DFT results

PET-OMat-S (machine-learned potential) gives monoclinic WZrO4 in Pc a unit cell volume (12 atoms) of 141.9 Å³ and a volume per atom of 11.83 Å³.
HSE06 predicts that rhombohedral Ga6YLa2 in R-3m has a unit cell volume (hexagonal axes) of 621.3 Å³ and a number of formula units Z of 3.